Calculated properties

When Ge5C3 in #215 is calculated with PBEsol, the G_Hill is 98.65 GPa, the isotropic Young's modulus in the Voigt–Reuss–Hill (VRH) scheme is 237.9 GPa, the maximum zone-centre phonon frequency ω_max of the modelled cell is 602.3 cm-1, the mixing energy relative to Ge and C in the Fd-3m structure is 588.2 meV per atom, the isotropic Poisson ratio (VRH) is 0.206 and the empirically predicted hardness H_V is 14.90 GPa. We ran r2SCAN on Ac3As in #187 and found that its site magnetic moment (max.) is 0.15 μB, its saturation magnetization is 0.00 T, its abs(P(E_F)) is 0.0 % and its magnetic energy difference ΔE = E_other − E_FM (lowest-energy other order) is -51 meV per magnetic atom. When BiTl2AuBa in #107 is calculated with r2SCAN, the calculated electronic band gap is 0.00 eV. When Al2PtLi in #225 is calculated with r2SCAN, for the best-conducting or the mean polarisation, the energy ħω_pl of the lowest plasma resonance (highest-conductivity or mean polarisation) is 2.28 eV. Experimentally, CuI (F-43m) has a density of 5.7 g/cm³ and a cohesive energy of 123 kcal/mol (four-coordinate structure). We ran r2SCAN on cuprous iodide in #164 and found that its density is 5.71 g/cm3, its energy relative to competing phases is 14 meV per atom and its cohesive energy of the solid is 2.78 eV atom⁻¹. When HfTeI in P-1 is calculated with optB86b-vdW, the density is 7.64 g/cm3 and the density of states at the Fermi level is 0.69 per eV per atom. We ran PBEsol on Zn2CdCaO4 in #38 (remark: doubtful) and found that its low-frequency dielectric constant is 9.8. We ran r2SCAN on Np3Ge5Si2 in #65 and found that its density is 9.33 g/cm3, its energy relative to competing phases is 53 meV per atom, its cohesive energy of the solid is 4.60 eV atom⁻¹ and its density of states at the Fermi level is 0.45 per eV per atom. When TiSi2C3 in P3m1 (+1.5% biaxial strain in the (0001) plane) is calculated with GW (G₀W₀@PBE), the calculated electronic band gap is 1.66 eV. We ran LDA on GaAlP2 in P-4m2 and found that its hole effective mass (harmonic mean over directions) is 0.284 mₑ. We ran r2SCAN on FeMn5Y3 in #74 and found that its density is 5.63 g/cm3, its energy relative to competing phases is 63 meV per atom, its cohesive energy of the solid is 3.70 eV atom⁻¹ and its density of states at the Fermi level is 0.82 per eV per atom. As measured, SrGeO3 (triclinic, P-1) has a density of 4.47 g/cm³ (direct density measurement). When cubic perovskite strontium metagermanate is calculated with r2SCAN, the density is 6.29 g/cm3, the energy relative to competing phases is 84 meV per atom and the cohesive energy of the solid is 5.28 eV atom⁻¹.